crystal	space group	system	method	result
(010) Ca$_{2}$HfPbO$_{6}$ surface	P2$_{1}$/c	thickness t = 11.6 Å	DFT (LDA)	computed smallest direct gap 1.863 eV
W$_{3}$Ag	Pm$\bar{3}$m	-	DFT (PBEsol)	density of states N(E) averaged over approximately E$_{F}$ ± 0.2 eV 0.556 states/eV per atom; average Fermi velocity 6.336 10⁵ m/s; Drude ħω_p (rms average over x, y and z) 6.471 eV; directionally averaged resistivity–mean free path product 8.165 10⁻¹⁶ Ω m²